Within r²SCAN+U, fairfieldite (Ca2Mn(PO4)2·2H2O) is found to have a stiffness matrix element C24 of 4.8 GPa, a stiffness matrix element C25 of 3.6 GPa, a stiffness matrix element C26 of 17.2 GPa, a stiffness matrix element C34 of -8.3 GPa, a stiffness matrix element C35 of 1.0 GPa and a stiffness matrix element C36 of 1.9 GPa.
Within r²SCAN+rVV10, Cmcm ZrSi2(010) on P43212 SiO2(101), fit 3 is found to have a shortest film–substrate distance of 2.01 Å and a potential step due to the interface dipole of -1.38 eV.
Within r2SCAN, KCeN4H8 (space group C2/c) is found to have a shortest N–H bond length of 1.02 Å, a shortest Ce–N bond length of 2.47 Å and a shortest K–N bond length of 2.89 Å.
Within PET-OMat-S (machine-learned potential), Ta2Ru2CN (space group Pm) is found to have an E_f of -0.21 eV/atom.